Ta₂Nb₂Cr₆CoNi (P2/m) | DFT-PBEsol | conventional cell volume: 157.7 Å³ | number of formula units Z: 1 | volume per atom: 13.15 Å³
Rb₂CuAsCl₆ (P-3m1) | DFT-PBEsol | conventional cell volume: 253.8 Å³ | number of atoms in the cell: 10
FeSb (P6₃/mmc) | DFT-PBEsol (remark: not the ground state) | conventional cell volume (Z = 2): 66.79 Å³ | volume per atom: 16.70 Å³
BiOsSe (P21/c) | r2SCAN+rVV10 | conventional cell volume (12 atoms): 253.7 Å³
SrCaAu2Ga2 (P-3m1) | DFT (LDA) | conventional cell volume: 130.3 Å³ | number of atoms in the cell: 6
Zr₃CoGe₂ (Pnma) | MACE-MPA-0 (machine-learned potential) | conventional cell volume (24 atoms): 439.9 Å³ | volume per atom: 18.33 Å³
ordered Ge₀.₅Si₀.₅Se₂ (P222₁) | r2SCAN+rVV10 | conventional cell volume: 315.5 Å³ | number of atoms in the cell: 12
KMn2F6 (Fm-3m) | DFT (r2SCAN) | conventional cell volume (36 atoms): 514.1 Å³
ordered CsIn₀.₅Al₀.₅Cl₃ (Fm-3m) | DFT-PBE | conventional cell volume: 1280 Å³ | number of atoms in the cell: 40 | volume per atom: 32.00 Å³
phenakite-type Li₂MoO₄ | optB88-vdW | conventional cell volume (hexagonal axes, Z = 18): 1714 Å³
Ca₂Bi₃SbO₁₂ (P312) | HSEsol | conventional cell volume: 251.5 Å³ | number of atoms in the cell: 18
Ba₂TiZrO₆ (P4/mmm) | DFT (r2SCAN) | conventional cell volume: 137.8 Å³ | number of formula units Z: 1 | volume per atom: 13.78 Å³
MgHgS₂ (R3m) | DFT (LDA) | conventional cell volume (hexagonal axes): 279.8 Å³ | number of formula units Z: 3
Sr₃OTe₂ (C2/c) | r2SCAN+rVV10 | conventional cell volume: 1513 Å³ | number of atoms in the cell: 48
PtSiSb₂ (Pmn2₁) | r2SCAN+rVV10 | conventional cell volume: 1815 Å³ | number of atoms in the cell: 80
Cr₄Tl₁₃Sb₄ (I-4m2) | DFT-PBE | conventional cell volume (42 atoms): 1227 Å³